Computed values

## Co3Mo (space group #187)
DFT (r2SCAN) results
cell volume (4 atoms): 48.32 Å³